{"formula": "ZrTiO4", "sg": "#13", "xc": "DFT (r2SCAN)", "electron density-of-states effective mass [mₑ]": 4.2, "NC (300 K) [per cm³]": 2.2e+20, "splitting between the lowest and second-lowest conduction bands [eV]": 0.00, "hole effective mass mh* [mₑ]": 2.3, "m*_DOS,h [mₑ]": 3.4, "effective density of states for holes at T = 300 K [per cm³]": 1.6e+20}